{"formula": "cubic yttrium(III) oxide", "sg": "Ia-3", "case": "nearest-neighbor H(i)–V(Y) pair", "xc": "DFT-HSE06", "remark": "the host may rearrange around v_Y–H_i(+1)", "metastable transition level above valence band (+1/0) [eV]": 1.73, "metastable transition level below conduction band (+1/0) [eV]": 3.93}